r²SCAN, quasi-harmonic to first order, at constant pressure predicts that Al$_3$B$_4$N (Cm) has a C$_P$ (r²SCAN, T = 300 K) of 126.4 J/(mol K).